First-principles data

Sb2AsS2 (C2/m) by r2SCAN → unit cell volume 510.6 Å³, number of formula units Z 4
Ca₂S₄Th (Cmmm, No. 65) by MS-PBEl → cell volume V (14 atoms) 397.7 Å³, volume per atom 28.41 Å³
Ga₂Ge₃HfLaLu₅Mg₄O₂₄ (C2, No. 5) by r2SCAN → unit-cell volume 1906 Å³, number of atoms in the cell 160, volume per atom 11.91 Å³
AsCsNa₂ (R3̄m, No. 166) by HSE06 → unit cell volume (hexagonal axes, 12 atoms) 414.9 Å³